| Crystal | Space group | Theory | Remark | Magnetic moment per formula unit [μB] |
|---|---|---|---|---|
| ScMnSi | No. 189 | DFT-PBE | - | 2.1 |
| ThFe₄Co | No. 187 | DFT-r2SCAN | - | 10.87 |
| Ti₂Pd₅Cu | No. 139 | GAM | other calculations of this phase find no net moment | 1.25 |
| KIn5S8 | C2/m | DFT-r2SCAN | - | 0.00 |